DFT results

At the N12 level, Cs2MnF4 (I4/mmm) shows a unit-cell volume (Z = 2) of 271.4 Å³.

At the PW91 level, TaRhAl₂ (P4/mmm) shows a conventional cell volume of 61.76 Å³ and a number of formula units Z of 1.

According to r2SCAN+rVV10, CsLiS (P4/nmm) has a volume of the unit cell of 152.2 Å³ and a number of atoms in the cell of 6.

At the hybrid DFT (HSE06) level, AcLuO3 (Cm) (remark: doubtful: the cell's symmetry or starting geometry may have kept it from a lower structure) shows a unit-cell volume (10 atoms) of 155.9 Å³ and a volume per atom of 15.59 Å³.

According to DFT-PBEsol, Ga2AlB2As5 (R3m) has a volume of the conventional unit cell (hexagonal axes) of 567.2 Å³ and a number of formula units Z of 3.

According to PET-MAD-S 1.6+D3(BJ) (machine-learned potential), ordered Cd₀.₅Zn₀.₅S (P3m1) has a unit cell volume (4 atoms) of 88.06 Å³.

At the DFT (r2SCAN) level, LiSc2HfC2 (P63/mmc) shows a unit-cell volume (Z = 2) of 208.9 Å³ and a volume per atom of 17.41 Å³.

According to r2SCAN+U+rVV10, CrO(PO₄) (P4/n) has a volume of the conventional unit cell (14 atoms) of 152.5 Å³.

At the r2SCAN+D4 level, Sr₃CuAg₂As₃ (R32) shows a volume of the unit cell (hexagonal axes, 27 atoms) of 650.3 Å³.

According to PET-OMat-S (machine-learned potential), K₂PtSe₂ (Immm) has a volume of the conventional unit cell of 281.7 Å³, a number of atoms in the cell of 10 and a volume per atom of 28.17 Å³.

At the DFT (r2SCAN) level, AlB2-type MgB2 (P6/mmm) shows a volume of the unit cell of 28.65 Å³, a number of formula units Z of 1 and a volume per atom of 9.549 Å³.

At the optB88-vdW level, ordered K₁.₇₅Na₀.₂₅O (Imm2) shows a unit cell volume (24 atoms) of 583.7 Å³.

At the DFT-PBEsol level, TiAlBr6 (R-3) shows a volume of the unit cell (hexagonal axes, Z = 3) of 602.5 Å³.

At the r2SCAN+rVV10 level, Pt3Rh2Se10 (P-3m1) shows a unit cell volume (15 atoms) of 303.8 Å³.

According to r2SCAN+SOC, BaPdCdGa (R3m) has a cell volume V (hexagonal axes, Z = 3) of 317.9 Å³.

According to PET-MAD-S 1.6 (machine-learned potential), In3GaSbAs3 (Pm) has a conventional cell volume of 230.2 Å³ and a number of formula units Z of 1.

At the DFT-PBEsol level, Li4Al3GaC4 (P-43m) (remark: doubtful) shows a volume of the conventional unit cell of 117.8 Å³ and a number of formula units Z of 1.

At the DFT (r2SCAN) level, VTaCN (P6̄m2) shows a unit cell volume (Z = 1) of 46.42 Å³.

At the hybrid DFT (HSE06) level, HfTiSi₂O₈ (I4̄m2) shows a cell volume V (24 atoms) of 243.9 Å³.

At the DFT (r2SCAN) level, TaCo₂B (P2₁/c) shows a conventional cell volume of 170.9 Å³ and a number of formula units Z of 4.

At the DFT-PBE level, Co₂NiPt₃ (P3̄m1) shows a unit cell volume (6 atoms) of 81.50 Å³ and a volume per atom of 13.58 Å³.

According to PBE+D3, perovskite YTiO₃ (Pnma) has a unit cell volume (Z = 4) of 228.6 Å³ and a volume per atom of 11.43 Å³.

According to rVV10, MnSb₂F₁₂ (P1̄) has a unit cell volume (Z = 1) of 209.1 Å³.

According to DFT-PBEsol, ScCoSiC (Pmc2₁) has a volume of the unit cell of 317.9 Å³ and a number of atoms in the cell of 24.

At the DFT-PBEsol level, ordered In₀.₈Al₀.₂N (I4̄m2) shows a unit cell volume (20 atoms) of 286.9 Å³.

According to r2SCAN+rVV10, cubic Cs₂SnBr₆ has a cell volume V of 1252 Å³ and a number of atoms in the cell of 36.

According to PET-OMat-S (machine-learned potential), NiIn₂ (P4/mmm) has a cell volume V (Z = 1) of 60.59 Å³ and a volume per atom of 20.20 Å³.

At the DFT-PBE level, InGaScAlS₆ (Cm) shows a cell volume V (20 atoms) of 416.6 Å³.

According to DFT-PBE, breathing pyrochlore CuGaCr₄S₈ has a cell volume (56 atoms) of 992.8 Å³.

According to r2SCAN+rVV10, In16Nb15WO48 (P1) has a unit cell volume (Z = 1) of 1338 Å³.

At the PET-OMat-S (machine-learned potential) level, Co3AlFe2 (P-3m1) shows a unit-cell volume (6 atoms) of 69.47 Å³.

At the DFT (r2SCAN) level, PrVO₄ (P2₁/c) shows a volume of the unit cell of 326.9 Å³, a number of formula units Z of 4 and a volume per atom of 13.62 Å³.